Calculated properties

Ba1 In2 Zn2 [I4/mmm]
functional: r2SCAN meta-GGA
quadrupole coupling size (Zn): 6.63 MHz
highest NQR line (Zn): 1.99 MHz
field gradient Vzz (In): 4.08 ×10²¹ V/m²
field gradient's asymmetry (In): 0.00
quadrupole coupling size (In): 76.1 MHz
highest NQR line (In): 12.7 MHz

O7 Pb2 Te2 [Cm]
functional: HSE06 hybrid DFT
theoretical least direct gap: 3.69 eV
theoretical band gap with spin-orbit coupling: 3.29 eV
theoretical least direct gap with spin-orbit coupling: 3.54 eV

Ge1 Hf2 O8 Ti1 [Cmmm]
functional: HSE06 hybrid DFT
theoretical smallest direct gap: 3.381 eV

ordered Zn0.25Cd0.75Te [Amm2]
functional: r2SCAN meta-GGA
volume: 35.3 Å³ per atom

Cr1 N3 Ti1 V1 [P3m1]
functional: DFT (PBEsol)
remark: not the ground state
formation energy: -1.20 eV per atom

HfRuGa [P-62m]
functional: r2SCAN meta-GGA
nearest neighbours (Ru–Ga): 2.48 Å
nearest neighbours (Hf–Ga): 2.73 Å

L12 Ni3Sn [Pm-3m], titanium dopant on a nickel site, substitution level 1/24
functional: HSEsol
density of states within about 0.4 eV of the Fermi level: 0.360 states/eV per atom

ordered ScCu2Al2.5Ga0.5 [Cmmm]
functional: DFT (PBEsol)
formation energy: -0.34 eV per atom